Calculated properties

Hf3W4Si5 in Cm; PET-OMAD-S (machine-learned potential); volume of the conventional unit cell (24 atoms) 391.3 Å³
Au2CaSi in R-3m; r2SCAN meta-GGA; unit cell volume (hexagonal axes, Z = 3) 252.4 Å³
Fr4InCrCl8 in Cmmm; r2SCAN+U; volume of the conventional unit cell 1008 Å³; number of atoms in the cell 28; volume per atom 36.01 Å³
In5CuBa in P4/mmm; MACE-MPA-0 (machine-learned potential); cell volume V (Z = 1) 189.3 Å³
Mn2ZnC in R-3m; r2SCAN meta-GGA; volume of the unit cell (hexagonal axes, Z = 3) 136.0 Å³; volume per atom 11.34 Å³
VNICl3 in P-1; r2SCAN+D3(BJ); volume of the conventional unit cell (Z = 2) 311.9 Å³; volume per atom 25.99 Å³
CaSb2O6 in C2/m; PET-MAD-S 1.6 (machine-learned potential); cell volume V (18 atoms) 252.9 Å³
Al2GaSe3 in C2/m; HSE06+D3 (remark: doubtful: the cell may not be fully relaxed); unit cell volume 600.1 Å³; number of atoms in the cell 24